| crystal | space group | method | result |
|---|---|---|---|
| GeO<sub>2</sub> (germanium dioxide) | No. 46 | SevenNet-l3i5 (machine-learned potential) | cell volume V (Z = 8) 482.3 Å³ |
| Gd<sub>2</sub>Ni<sub>2</sub>Sn | No. 71 | SevenNet-l3i5 (machine-learned potential) | cell volume V 204.4 Å³; number of atoms in the cell 10 |
| Ge<sub>2</sub>NbV<sub>2</sub> | No. 127 | r²SCAN | cell volume V (10 atoms) 148.8 Å³ |
| Mn3SnGe2 | P6/mmm | r²SCAN | cell volume V (6 atoms) 102.5 Å³ |
| La<sub>2</sub>O<sub>2</sub>Zr | No. 139 | PBEsol | cell volume V (Z = 2) 241.4 Å³ |
| Co4RhIr3 | C2/m | r²SCAN | cell volume V (16 atoms) 202.9 Å³ |
| HgSe<sub>2</sub>Zn | No. 8 | LDA | cell volume V 396.0 Å³; number of formula units Z 4 |
| F<sub>6</sub>KPd<sub>2</sub>Rb | No. 51 | r²SCAN | cell volume V 313.0 Å³; number of atoms in the cell 20 |
| Ag<sub>2</sub>V | No. 12 | PBEsol | cell volume V (Z = 4) 190.5 Å³; volume per atom 15.87 Å³ |
| MnO<sub>5</sub>Sr<sub>2</sub>Y | No. 129 | r2SCAN+U | cell volume V 253.1 Å³; number of formula units Z 2 |
| C<sub>4</sub>Ta<sub>3</sub>W | No. 47 | LDA | cell volume V 84.90 Å³; number of atoms in the cell 8 |
| Li2NiSn | F-43m | r²SCAN | cell volume V 229.9 Å³; number of formula units Z 4 |
| wurtzite boron phosphide | - | PET-OMAD-S (machine-learned potential) | cell volume V (Z = 2) 46.22 Å³ |
| TaV3Co4Si4 | Pm | r²SCAN | cell volume V 145.3 Å³; number of formula units Z 1 |
| ScPtNiZn | F222 | optPBE-vdW | cell volume V 242.5 Å³; number of formula units Z 4 |
| Se<sub>4</sub>SnV | No. 164 | r2SCAN+rVV10 | cell volume V (6 atoms) 140.7 Å³; volume per atom 23.44 Å³ |
| NaYTe2 | R-3m | r²SCAN | cell volume V (hexagonal axes, Z = 3) 381.4 Å³ |
| Ba<sub>2</sub>InSmTe<sub>5</sub> | No. 36 | rev-vdW-DF2 | cell volume V (36 atoms) 1308 Å³ |
| CGaTi<sub>2</sub> MAX phase | No. 194 | r²SCAN | cell volume V (Z = 2) 108.9 Å³; volume per atom 13.61 Å³ |
| 1T-tantalum diselenide | - | vdW-DF-cx | cell volume V (3 atoms) 63.75 Å³ |
| CuMgPdSc | No. 216 | LDA | cell volume V (Z = 4) 248.5 Å³ |
| Pd2CuIn | P4/mmm | r2SCAN+rVV10 | cell volume V (Z = 1) 60.12 Å³; volume per atom 15.03 Å³ |
| HfRuAl | Cmcm | r²SCAN | cell volume V (Z = 4) 201.5 Å³ |
| C<sub>18</sub>H<sub>13</sub>AuFP | No. 2 | r2SCAN+rVV10 | cell volume V (Z = 2) 716.7 Å³ |